Computed values

| formula | symmetry | system | method | calculated minimum direct band gap [eV] |
|---|---|---|---|---|
| tetragonal Ba3Hf2O7 | I4/mmm | -1.5% (100) biaxial strain | GW (G0W0@r2SCAN) | 5.175 |
| C4Cl4S3 | P-1 | - | GW (G0W0@PBE) | 4.597 |
| orthorhombic chlorine azide | Cmc21 | under 8 GPa | HISS | 3.993 |
| monoclinic gallium vanadate | C2/m | - | HSE06 hybrid DFT | 3.777 |